Calculated properties

Within r²SCAN, Ti2Ta2VC5 in I4/mmm is found to have a shear modulus of 218 GPa and a Young's modulus of 525 GPa.
LaCu2Sn2 in P4/nmm was studied in r²SCAN, where its shear modulus equals 27 GPa and its Young's modulus equals 72 GPa.
FeBe3 in Pm-3m was studied in r²SCAN, where its shear modulus equals 114 GPa and its Young's modulus equals 275 GPa.
Within r²SCAN, LiAu3 intermetallic in Pm-3m, #221 is found to have a shear modulus of 24 GPa and a Young's modulus of 66 GPa.